Calculated properties

Compound  Space group  System  Method  Remark  Result
Mn5Co6Si  No. 71  -  r2SCAN  -  3d-projected electron count per Mn site in the occupied bands 5.8; occupied Mn 3d band centre relative to E_F -2.21 eV; 3d-projected electron count per Co site in the occupied bands 7.9; occupied Co 3d band centre relative to E_F -1.94 eV; 3p-projected electron count per Si site in the occupied bands 3.2; occupied Si 3p band centre relative to E_F -4.46 eV
Ga2O3 glass  -  interstitial copper atom, mean over sites  HSE06  this method failed its lab check; a learned potential made the glass; often metastable  E(+/-) - E_VBM 4.14 eV; E_CBM - E(+/-) -0.38 eV
Sr2PtInO6  P21/c  -  r2SCAN  -  modulus of rigidity 57.6 GPa; tensile modulus 154 GPa; Poisson ratio (ν) 0.34; density ρ 7.33 g/cm3; hydrostatic bulk modulus 155 GPa; elastic anisotropy (universal index) 0.19
Y2FeAu  No. 123  -  r2SCAN  -  resistivity–mean free path product along the worst axis 32.7 ×10⁻¹⁶ Ω m²
YAgGa2  Cmcm  -  r2SCAN  -  ΔH_f -0.52 eV per atom
Ni2Sc2Te5  No. 8  -  r2SCAN+rVV10  -  maximum local moment m_max 0.96 μ_B; magnetic polarization J 0.00 T; unsigned degree of spin polarisation at E_F 17 %
C10H14Cu2I2N4Se2  No. 14  -  r2SCAN+rVV10  -  ⟨q_Bader⟩(Cu) 0.39 e; ⟨q_Bader⟩(C) 0.46 e; ⟨q_Bader⟩(N) -1.33 e; ⟨q_Bader⟩(H) 0.09 e; ⟨q_Bader⟩(Se) -0.14 e; ⟨q_Bader⟩(I) -0.54 e
Ru3CoAl4  I4/mmm  (100) surface, 8.3 Å film  HSE06  -  vacuum work function 4.83 eV
LiScVO4  No. 74  -  r2SCAN+U  -  a-axis hole mass m_h,a 1.6 m_0
C12H12I3N2Sb  No. 2  -  r2SCAN+rVV10  -  bulk modulus B_0 12 GPa
ScNi2Al4  No. 62  -  r2SCAN  -  λ at the reflectance dip 570 nm; R at the reflectance dip 47 %
Sc2TiRu3Si3(010)  No. 38  17.4 Å film  PBEsol  -  calculated energy gap 0.00 eV
Sr3(PO4)2  Cmce  -  r2SCAN  -  c-axis hole effective mass 9.5 m_0; effective hole mass parallel to b 26 m_0
Ti2Fe4Ga3  No. 164  -  r2SCAN  -  ΔH_f -0.20 eV per atom
ordered VSe0.5S1.5  No. 12  -  r2SCAN+rVV10  -  bare plasma frequency ω_pl 1.04 eV; r.m.s. Fermi speed 2.27 ×10⁵ m/s; λ × ρ_0 150 ×10⁻¹⁶ Ω m²; minimum plasma frequency 0.21 eV; max. plasma freq. 1.49 eV; figure of merit ρλ along the optimal transport axis 88.7 ×10⁻¹⁶ Ω m²
Ag7Al2  P-3m1  -  RPBE  -  O adsorption energy (RPBE) 0.22 eV; RPBE adsorption energy of CO -0.21 eV; E_ads(O) − E_ads(CO) (RPBE) 0.43 eV
CdPo  F-43m  (211) surface  r2SCAN+rVV10  -  surface energy 0.41 J/m²
BaPd2S3  No. 92  -  r2SCAN shifted to the HSE06 gap  -  long-wavelength refractive index 2.73; optical permittivity ε_opt 7.48; n at 589 nm 3.16; static electronic birefringence 0.398; birefringence at 589 nm 0.745; E_onset (direct absorption, α = 1/μm) 2.26 eV
RbMnZrSe3  No. 63  -  HSE06  -  calculated spin-resolved band gap (one channel) 1.63 eV
ilmenite-type TiSnO3  R-3  Sb on Sn's site, in the growth that favours it most  r2SCAN+rVV10 with HSE06 band edges  further charges may be stable  formation energy in the 0 charge state with the Fermi level at the valence band maximum 1.45 eV
Cd2SiO4  No. 122  -  HSE06  -  calculated direct gap E_g,dir 3.203 eV
K2NaZnF6  No. 225  -  HSE06  without LO-TO splitting  highest phonon wavenumber at q = 0 (without LO–TO splitting) 463 cm⁻¹
Li2Sr2ZrS5  No. 12  -  r2SCAN  -  VB1–VB2 splitting 0.15 eV
YPdGa  No. 62  -  r2SCAN  -  T_c assuming an effective Coulomb repulsion μ* of 0.10 1.6 K; T_c assuming an effective Coulomb repulsion μ* of 0.16 0.54 K
Sc4Se5  C2/c  -  r2SCAN+rVV10  -  ΔH_f -1.97 eV per atom
Nb5CuAl4  No. 123  +0.8% biaxial strain in the (110) plane  optPBE-vdW  -  average volume per atom 16.6 Å³/atom
CHCl3  No. 173  at 8 GPa  GLLB-SC  -  average electron effective mass 1.10 m_0
KLaCu2As2  P-3m1  -  r2SCAN  -  modulus of rigidity 33.9 GPa; tensile modulus 83 GPa
LiCuSnTe3  No. 11  -  SOGGA  -  density of states within about 0.4 eV of the Fermi energy 0.277 states/eV per atom
Cmcm Nb2B3(010) on I4/mcm CoSn2(101)  -  -  r2SCAN+rVV10  -  work of separation 3.06 J/m²; minimum interfacial distance 2.55 angstrom; ΔΦ (film relative to the substrate) -0.14 eV
Cd4SSeTe2  Amm2  -  Stillinger-Weber (force field)  -  average volume per atom 29.9 Å³/atom
CuAlSSe  No. 9  P1 order with 67% unlike pairs  PBEsol  doubtful: it relaxed to a cell whose proportions differ from the given one's by over 8%  average volume per atom 19.6 Å³/atom